Calculated properties

crystal  space group  functional  result
orthorhombic KMgAuTe2  Cmme  r2SCAN+rVV10  formation energy relative to the convex hull 37 meV per atom; cohesive energy (E_coh) 3.12 eV per atom; ρ_calc 5.33 g/cc; ΔHf (incl. SOC) -0.795 eV per atom
tetragonal RbBa2Nb3O10  P4/mmm  r²SCAN  formation energy relative to the convex hull 0.0 meV per atom; cohesive energy (E_coh) 6.33 eV per atom; ρ_calc 5.40 g/cc
orthorhombic Cs2FeTiS4  Fddd  r2SCAN+rVV10  formation energy relative to the convex hull 2 meV per atom; cohesive energy (E_coh) 4.36 eV per atom; ρ_calc 3.45 g/cc
monoclinic Na2Sn3Br8  C2/m  r2SCAN+rVV10  formation energy relative to the convex hull 52 meV per atom; cohesive energy (E_coh) 2.96 eV per atom; ρ_calc 4.09 g/cc; ΔHf (incl. SOC) -1.069 eV per atom
CsRb3S2  P-4m2  r2SCAN+rVV10  formation energy relative to the convex hull 22 meV per atom; cohesive energy (E_coh) 2.80 eV per atom; ρ_calc 3.16 g/cc
SrLaAgSe2S  Cmcm  r2SCAN+rVV10  formation energy relative to the convex hull 26 meV per atom; cohesive energy (E_coh) 4.81 eV per atom; ρ_calc 5.58 g/cc
monoclinic Ba2CeAg2Se5  C2/m  r2SCAN+rVV10  formation energy relative to the convex hull 0.0 meV per atom; cohesive energy (E_coh) 4.47 eV per atom; ρ_calc 6.06 g/cc
rhombohedral Cu3RhO6  R3  r²SCAN  formation energy relative to the convex hull 58 meV per atom; cohesive energy (E_coh) 4.11 eV per atom; ρ_calc 6.65 g/cc